formula, symmetry, case, theory, remark, result
CrRh2Sn, P4/mmm, "vanadium-on-chromium substitution, 1/8 substitution", PBEsol+DMFT, -, long-time d-shell moment in the paramagnet (maximum over sites) 4.089 μB; max. instantaneous d moment 4.216 μB
BiAlAsO6, P-31c, -, HSE, -, theoretical E_g^SOC 0.00 eV
Lu3BO6, Cmc21, -, HSE, -, formation energy per atom -3.4 eV atom⁻¹
TaCoAl, Cmcm, -, r²SCAN, -, net spin moment 0.0 μB per atom
PbSn3O8, Cmmm, -, r²SCAN, no self-trapped carrier was found, energy gain on self-trapping of an excess electron 0.00 eV
RbCaBi, P4/nmm, -, r²SCAN+rVV10, -, theoretical direct band gap with SOC 1.16 eV
PdIr3Se8, C2/m, -, r²SCAN+rVV10, -, wavelength of the reflectance dip 460 nm; reflectance at the local minimum of the reflection spectrum 38 %
SrLaInO4, Pca21, -, r²SCAN, -, "square of the largest thickness-shear coupling factor k 0.4 %; maximum e_31,f of a clamped film 0.44 C/m2; max. energy harvesting FoM 1.2 GPa"